Calculated properties

LaPd7B2 (P-6m2)
functional: r2SCAN
mass per unit volume: 8.22 g/cm3
energy relative to competing phases: 200 meV per atom
cohesive energy: 4.81 eV per atom
DOS at the Fermi level: 0.36 per eV per atom

GdLaO₃ (P3m1, trigonal)
functional: r2SCAN
mass per unit volume: 7.46 g/cm3
energy relative to competing phases: 30 meV per atom
cohesive energy: 6.97 eV per atom

Mn₃SbO₆ (P1, triclinic)
functional: r2SCAN+U
mass per unit volume: 5.53 g/cm3

Tl2HfF6 (P-3m1)
functional: r2SCAN+rVV10
mass per unit volume: 7.80 g/cm3
energy relative to competing phases: 22 meV per atom
cohesive energy: 5.04 eV per atom

PbLaO2Cl (I4mm)
functional: r2SCAN+rVV10
mass per unit volume: 6.78 g/cm3
energy relative to competing phases: 35 meV per atom
cohesive energy: 5.49 eV per atom

Na3SbS3 (R3c)
functional: r2SCAN+rVV10
mass per unit volume: 3.00 g/cm3
cohesive energy: 3.25 eV per atom

GaNb₃HfC₃ (P3m1, trigonal)
functional: r2SCAN
mass per unit volume: 8.89 g/cm3
energy relative to competing phases: -18 meV per atom
cohesive energy: 7.19 eV per atom
DOS at the Fermi level: 0.08 per eV per atom

CrLiS₂ (P-3m1, trigonal)
functional: PBE
mass per unit volume: 3.27 g/cm3
energy relative to competing phases: -59 meV per atom
cohesive energy: 3.99 eV per atom
expt.: density = 3.26 g/cm³ (ordered NiAs type, X-ray density, X-ray diffraction)

SnInOsY₆ (Immm, orthorhombic)
functional: r2SCAN
mass per unit volume: 6.21 g/cm3
cohesive energy: 4.77 eV per atom
DOS at the Fermi level: 0.55 per eV per atom

GaTe (R3m, rhombohedral)
functional: r2SCAN+D3
mass per unit volume: 5.39 g/cm3
energy relative to competing phases: -85 meV per atom
expt.: GaTe (monoclinic, C2/m): density = 5.44 g/cm³

CoLiO₂ (Pmmn, orthorhombic)
functional: r2SCAN
mass per unit volume: 5.09 g/cm3
energy relative to competing phases: 85 meV per atom
cohesive energy: 4.66 eV per atom
expt.: CoLiO2 (R-3m): density = 5.1 g/cm³

TiH (Ibam)
functional: PBEsol
mass per unit volume: 4.28 g/cm3
DOS at the Fermi level: 0.85 per eV per atom

MnCaN₂ (R-3m, rhombohedral)
functional: r2SCAN+rVV10
mass per unit volume: 4.79 g/cm3
energy relative to competing phases: 5 meV per atom
cohesive energy: 4.76 eV per atom

black orthorhombic PbCsI₃
functional: r2SCAN+rVV10
mass per unit volume: 5.12 g/cm3
energy relative to competing phases: 26 meV per atom
cohesive energy: 2.82 eV per atom

Mn₄NaO₈ (C2/m, monoclinic)
functional: r2SCAN+U+rVV10
mass per unit volume: 3.86 g/cm3

AlBiPAs (P3m1, trigonal)
functional: r2SCAN
mass per unit volume: 5.129 g/cm3
mean NN distance: 2.547 Å
cell length a: 3.997 Å
cell parameter along the c axis: 24.00 Å
average distance from the Bi site to its 4 nearest neighbors: 2.881 Å

Cu2CdSiS4 (Pmn21)
functional: PBE
mass per unit volume: 4.19 g/cm3
energy relative to competing phases: -11 meV per atom
cohesive energy: 3.59 eV per atom
expt.: density = 4.27 g/cm³ (orthorhombic, X-ray density)

KPdTe (Pmma)
functional: r2SCAN+rVV10
mass per unit volume: 4.94 g/cm3
energy relative to competing phases: 228 meV per atom
cohesive energy: 3.18 eV per atom
DOS at the Fermi level: 0.62 per eV per atom

FeKO₂ (Pnma, orthorhombic)
functional: r2SCAN+U
mass per unit volume: 3.21 g/cm3
energy relative to competing phases: 17 meV per atom

AuCeGe (P6₃mc, hexagonal)
functional: r2SCAN
mass per unit volume: 9.77 g/cm3
energy relative to competing phases: -121 meV per atom
cohesive energy: 4.67 eV per atom
DOS at the Fermi level: 0.08 per eV per atom

Li2MnCl4 (Cmmm)
functional: r2SCAN+rVV10
mass per unit volume: 2.60 g/cm3
energy relative to competing phases: 0 meV per atom
cohesive energy: 3.64 eV per atom

CoMnSe2 (P-3m1)
functional: r2SCAN+rVV10
mass per unit volume: 6.23 g/cm3
energy relative to competing phases: 71 meV per atom
cohesive energy: 4.01 eV per atom

ZnNi₄Y (P-6m2, hexagonal)
functional: r2SCAN
mass per unit volume: 7.85 g/cm3
cohesive energy: 4.37 eV per atom
DOS at the Fermi level: 0.81 per eV per atom

GaSc₁₀O₉ (R-3m, rhombohedral)
functional: PBE
mass per unit volume: 4.58 g/cm3
energy relative to competing phases: 79 meV per atom
cohesive energy: 6.25 eV per atom
DOS at the Fermi level: 0.42 per eV per atom